Simulation summary

At the HSE level, a H_N center in amorphous SiNO (atomic ratio Si:N:O = 36.4:18.2:45.5) (mean of the individual site values, EF at the valence band top, Δμ = 0 relative to the H2 and N2 molecules) (remark: this method failed its lab check in oxides; a learned potential made the glass; HSE06 spreads holes too much in silica; a lower structure may be missing; the carrier often lies away from the defect) shows a formation energy (charge -1) of 7.72 eV. According to r²SCAN, Ce on Ti's site in amorphous TiO2 (mean over sites, Fermi level at the valence band's top, against fcc Ce and ω-Ti) (remark: the same calculation in HSE06 failed its lab check; a learned potential made the glass) has a formation energy (charge +1) of -0.48 eV, a formation energy (charge 0) of -0.12 eV and a formation energy (charge -1) of 2.39 eV.